r2SCAN gives ordered Mg$_{0.75}$Zn$_{0.25}$S (P$\bar{4}$3m, no. 215) (remark: signs depend on the cell's orientation) a lattice-mediated part of the Pockels coefficient r$_{41}$ of 0.34 pm/V.
r2SCAN predicts that the Sr-Pd-Au-In compound SrPdAu$_4$In (I$\bar{4}$m2, no. 119) has a mean Bader atomic volume of strontium of 17.2 Å³, a mean Bader atomic volume of palladium of 18.1 Å³, a mean Bader atomic volume of gold of 22.4 Å³ and a mean Bader atomic volume of indium of 16.5 Å³.
r²SCAN+rVV10 predicts that cubic Ag$_2$O(100) covered by body-centered tetragonal In(110) has a shortest distance across the interface of 2.10 Å and an interface dipole (ID) of -0.19 eV.
r2SCAN predicts that Ba2PdPtO6 (P-3m1, trigonal) has a formation energy per atom of -1.67 eV per atom.